Simulation summary

Formula, Space group, Theory, Remark, Magnetization M [μB per atom]
CrNiRbF6, No. 74, r²SCAN+U, the magnetic order is undecided, 0.11
Sc2GeS5, No. 25, r²SCAN+rVV10, -, 0.00
NbThGe2, No. 62, r²SCAN+rVV10, -, 0.00
Mn2RhO6, P42/mnm, r2SCAN, -, 0.00